Computed values

compound; symmetry; method; offset of the lowest direct gap above the band gap, calculated with the optimally tuned hybrid [eV]
HfCs₂F₆; P3̄m1, no. 164; an optimally tuned hybrid (PBE-based, with a spin-orbit correction); 0.00
RhCuO₂; P6₃/mmc, no. 194; an optimally tuned hybrid (PBE-based, with a spin-orbit correction); 0.72